Computed values

Ca2Sc4Bi3O2 in I4/mmm by r²SCAN -> distance between the nearest scandium and oxygen atoms 2.23 Å, distance between the nearest calcium and oxygen atoms 2.49 Å, distance between the nearest scandium and bismuth atoms 3.02 Å, distance between the nearest calcium and bismuth atoms 3.17 Å
SrSi₆N₈ in Imm2, orthorhombic by the RPA on formation and cohesion (on r²SCAN's orbitals) -> RPA atomization energy per atom 5.65 eV per atom, RPA formation energy -1.22 eV per atom
CaIn₂TiO₆ in R3, rhombohedral by r²SCAN+SOC -> spin splitting of the valence band 6 meV, spin splitting ΔCB 0.00 meV
Y₂ScGe₂ in P4/mbm, tetragonal, (100) face, 10.9 Å thick film by r²SCAN+SOC -> work function φ 3.04 eV
MnP₄O₁₁ in Cmme, orthorhombic by r²SCAN+U+rVV10 -> calculated density 2.44 g/cm3, decomposition energy ΔEd (compound minus competing phases) 111 meV atom⁻¹
PdNi2Au2In in P3m1 by SevenNet-l3i5 (machine-learned potential) -> G_Hill 22.76 GPa, E_Hill 64.94 GPa, C11 195.4 GPa, C12 141.7 GPa, C13 103.3 GPa, C33 236.9 GPa
MgLaNi₄ in F-43m, cubic by PBEsol -> λe-ph 0.245, electronic mean free path at room temperature 5.330 nm
CsKReS₄ in P2₁/m, monoclinic by HSE06 -> computed Eg^dir 0.63 eV